Computed values

PBEsol+SOC gives tetragonal BaPtSi3 [I4mm, #107] a near-Fermi-level density of states (DOS, window half-width ≈ 0.2 eV) of 0.336 states/eV per atom.

r²SCAN + spin-orbit coupling predicts that orthorhombic TlMnScSe3 [Cmcm, #63] has a magnetocrystalline anisotropy coefficient of 0.13 MJ/m³ and a magnetic anisotropy ΔE of 0.12 meV per magnetic atom.

r²SCAN+rVV10 predicts that monoclinic RuWO5 [P21, #4] has a volume per atom of 11.2 A^3/atom.

r2SCAN predicts that Pr2Mn2O3Se2 [I4/mmm] (remark: 4f levels left out) has a convex hull distance ΔE_hull of 0.0 meV atom⁻¹, a crystallographic density D_x of 6.21 g/cm^3 and a total magnetization excluding 4f moments of 0.00 μB per formula unit.